Computed values

According to PBEsol on HSE06 bands+SOC, silicon phosphide (SiP) [P-3m1] has a 300 K ab-plane hole mobility μh of 99.31 cm2/V·s, a hole mobility along the c axis at 300 K of 563.2 cm2/V·s, a mean in-plane hole mobility at 300 K (plane of strain) of 99.31 cm2/V·s and a hole mobility μh normal to the plane of strain at 300 K of 563.2 cm2/V·s.